DFT results

When CaLaRh4Ge4 (P4/mmm) is calculated with DFT (r2SCAN), the number of 4s electrons per germanium atom in filled states is 1.4, the occupied Ge 4s band center relative to the Fermi level is -9.38 eV, the number of 4p electrons per germanium atom in filled states is 2.8 and the occupied Ge 4p band center relative to the Fermi level is -3.68 eV.
When IrPdSb6 (C2/m) is calculated with r²SCAN+rVV10, the number of 5p electrons per antimony atom in filled states is 3.2 and the occupied Sb 5p band center relative to the Fermi level is -3.83 eV.
We ran r²SCAN+rVV10 on AuSbTe2 (R-3m) and found that its number of 5s electrons per tellurium atom in filled states is 1.9, its occupied Te 5s band center relative to the Fermi level is -11.78 eV, its number of 5p electrons per tellurium atom in filled states is 4.2 and its occupied Te 5p band center relative to the Fermi level is -3.61 eV.
We ran DFT (r2SCAN) on Ca3Mg9Zn2 (Immm) and found that its number of 3d electrons per zinc atom in filled states is 10 and its occupied Zn 3d band center relative to the Fermi level is -7.34 eV.
When Sr3La2YTe6 (C2/m) is calculated with r²SCAN+rVV10, the number of 5d electrons per lanthanum atom in filled states is 2.3, the number of 4f electrons per lanthanum atom in filled states is 0.2, the occupied La 4f band center relative to the Fermi level is -2.50 eV, the number of 4d electrons per yttrium atom in filled states is 2.0, the number of 5s electrons per tellurium atom in filled states is 1.7 and the occupied Te 5s band center relative to the Fermi level is -12.28 eV.
We ran DFT (r2SCAN) on Pd5Zn2Al (I4/mmm) and found that its number of 4d electrons per palladium atom in filled states is 9.5, its occupied Pd 4d band center relative to the Fermi level is -3.14 eV, its number of 3d electrons per zinc atom in filled states is 10, its occupied Zn 3d band center relative to the Fermi level is -7.48 eV, its number of 3p electrons per aluminum atom in filled states is 2.0 and its occupied Al 3p band center relative to the Fermi level is -3.95 eV.
We ran DFT (r2SCAN) on La8Rh5Ag (I-4) and found that its number of 5d electrons per lanthanum atom in filled states is 2.1, its occupied La 5d band center relative to the Fermi level is -2.06 eV, its number of 4f electrons per lanthanum atom in filled states is 0.2, its occupied La 4f band center relative to the Fermi level is -1.99 eV, its number of 4d electrons per rhodium atom in filled states is 8.4 and its occupied Rh 4d band center relative to the Fermi level is -2.46 eV.
We ran r²SCAN+rVV10 on Tl4Pu3ZrS8 (R-3m) and found that its number of 6s electrons per thallium atom in filled states is 1.9, its occupied Tl 6s band center relative to the Fermi level is -5.85 eV, its number of 6p electrons per thallium atom in filled states is 0.9, its number of 6d electrons per plutonium atom in filled states is 2.0, its number of 5f electrons per plutonium atom in filled states is 5.4 and its occupied Pu 5f band center relative to the Fermi level is -1.00 eV.
When TlMnPuCl6 (P-31c) is calculated with r²SCAN+U, the number of 6s electrons per thallium atom in filled states is 2.0, the centre of gravity of the occupied Tl 6s states with respect to the top of the valence band is -3.69 eV, the number of 6p electrons per thallium atom in filled states is 0.6, the number of 3d electrons per manganese atom in filled states is 5.2, the centre of gravity of the occupied Mn 3d states with respect to the top of the valence band is -3.37 eV and the number of 6d electrons per plutonium atom in filled states is 1.7.
We ran DFT (r2SCAN) on Ba3SrRu2O9 (C2/c) and found that its number of 5p electrons per barium atom in filled states is 5.9, its centre of gravity of the occupied Ba 5p states with respect to the top of the valence band is -11.56 eV, its number of 4d electrons per ruthenium atom in filled states is 5.6, its centre of gravity of the occupied Ru 4d states with respect to the top of the valence band is -4.12 eV, its number of 2p electrons per oxygen atom in filled states is 5.1 and its centre of gravity of the occupied O 2p states with respect to the top of the valence band is -2.60 eV.
We ran DFT (r2SCAN) on LaY3Al4 (P4/mmm) and found that its number of 3p electrons per aluminum atom in filled states is 2.1 and its occupied Al 3p band center relative to the Fermi level is -2.08 eV.
When KCuCoBr5 (C2/c) is calculated with r²SCAN+U+rVV10, the number of 3p electrons per potassium atom in filled states is 6.0, the centre of gravity of the occupied K 3p states with respect to the top of the valence band is -12.23 eV, the number of 3d electrons per copper atom in filled states is 9.5, the centre of gravity of the occupied Cu 3d states with respect to the top of the valence band is -2.09 eV, the number of 3d electrons per cobalt atom in filled states is 7.3 and the centre of gravity of the occupied Co 3d states with respect to the top of the valence band is -3.35 eV.
When HfNbAl (Imma) is calculated with DFT (r2SCAN), the number of 5d electrons per hafnium atom in filled states is 2.8, the occupied Hf 5d band center relative to the Fermi level is -1.57 eV, the number of 4d electrons per niobium atom in filled states is 4.4, the occupied Nb 4d band center relative to the Fermi level is -1.82 eV, the number of 3p electrons per aluminum atom in filled states is 2.3 and the occupied Al 3p band center relative to the Fermi level is -2.70 eV.
We ran r²SCAN+rVV10 on patronite VS4 and found that its number of 3d electrons per vanadium atom in filled states is 3.9, its centre of gravity of the occupied V 3d states with respect to the top of the valence band is -2.21 eV, its number of 3p electrons per sulfur atom in filled states is 4.2 and its centre of gravity of the occupied S 3p states with respect to the top of the valence band is -3.89 eV.
We ran DFT (r2SCAN) on MoCrGaC (P-6m2) and found that its number of 4d electrons per molybdenum atom in filled states is 5.1, its occupied Mo 4d band center relative to the Fermi level is -3.45 eV, its number of 3d electrons per chromium atom in filled states is 5.0, its occupied Cr 3d band center relative to the Fermi level is -2.55 eV, its number of 4s electrons per gallium atom in filled states is 1.1 and its occupied Ga 4s band center relative to the Fermi level is -6.73 eV.
When Y2IrAgAl4 (Amm2) is calculated with DFT (r2SCAN), the number of 4d electrons per yttrium atom in filled states is 2.1, the occupied Y 4d band center relative to the Fermi level is -2.25 eV, the number of 5d electrons per iridium atom in filled states is 8.2, the occupied Ir 5d band center relative to the Fermi level is -2.90 eV, the number of 4d electrons per silver atom in filled states is 9.6 and the occupied Ag 4d band center relative to the Fermi level is -6.06 eV.
When Li6Bi2O7 (P21/c) is calculated with DFT (r2SCAN), the number of 6s electrons per bismuth atom in filled states is 1.4, the occupied Bi 6s band center relative to the Fermi level is -9.34 eV, the number of 6p electrons per bismuth atom in filled states is 1.3, the occupied Bi 6p band center relative to the Fermi level is -5.41 eV, the number of 2p electrons per oxygen atom in filled states is 5.2 and the occupied O 2p band center relative to the Fermi level is -3.58 eV.
When Ca2Pt4Al3 (Cmce) is calculated with DFT (r2SCAN), the number of 5d electrons per platinum atom in filled states is 9.2, the occupied Pt 5d band center relative to the Fermi level is -3.65 eV, the number of 3p electrons per aluminum atom in filled states is 2.3 and the occupied Al 3p band center relative to the Fermi level is -3.70 eV.
We ran DFT (r2SCAN) on Rh6Ge2Si (P-62m) and found that its number of 4d electrons per rhodium atom in filled states is 8.4, its occupied Rh 4d band center relative to the Fermi level is -2.68 eV, its number of 4s electrons per germanium atom in filled states is 1.3, its occupied Ge 4s band center relative to the Fermi level is -9.77 eV, its number of 4p electrons per germanium atom in filled states is 2.6 and its occupied Ge 4p band center relative to the Fermi level is -4.35 eV.
When LaMgPdGa2 (Imm2) is calculated with DFT (r2SCAN), the number of 5d electrons per lanthanum atom in filled states is 2.1, the occupied La 5d band center relative to the Fermi level is -2.09 eV, the number of 4f electrons per lanthanum atom in filled states is 0.2, the occupied La 4f band center relative to the Fermi level is -1.47 eV, the number of 4d electrons per palladium atom in filled states is 9.4 and the occupied Pd 4d band center relative to the Fermi level is -3.29 eV.
When double perovskite Ca2GaTaO6 is calculated with DFT (r2SCAN), the number of 4s electrons per gallium atom in filled states is 0.5, the centre of gravity of the occupied Ga 4s states with respect to the top of the valence band is -5.80 eV, the number of 4p electrons per gallium atom in filled states is 0.7, the centre of gravity of the occupied Ga 4p states with respect to the top of the valence band is -3.59 eV, the number of 5d electrons per tantalum atom in filled states is 2.4 and the centre of gravity of the occupied Ta 5d states with respect to the top of the valence band is -3.26 eV.
We ran DFT (r2SCAN) on SrGeV2O8 (C2/m) and found that its number of 2p electrons per oxygen atom in filled states is 4.9 and its centre of gravity of the occupied O 2p states with respect to the top of the valence band is -2.15 eV.
We ran DFT (r2SCAN) on BaPd4In2 (I4/mcm) and found that its number of 5p electrons per barium atom in filled states is 5.9, its occupied Ba 5p band center relative to the Fermi level is -13.72 eV, its number of 4d electrons per palladium atom in filled states is 9.4, its occupied Pd 4d band center relative to the Fermi level is -2.83 eV, its number of 5s electrons per indium atom in filled states is 1.3 and its occupied In 5s band center relative to the Fermi level is -5.91 eV.
We ran DFT (r2SCAN) on CaPd2SnSb (P4/nmm) and found that its number of 4d electrons per palladium atom in filled states is 9.4, its occupied Pd 4d band center relative to the Fermi level is -3.39 eV, its number of 5s electrons per tin atom in filled states is 1.4, its occupied Sn 5s band center relative to the Fermi level is -7.67 eV, its number of 5p electrons per tin atom in filled states is 2.9 and its occupied Sn 5p band center relative to the Fermi level is -3.17 eV.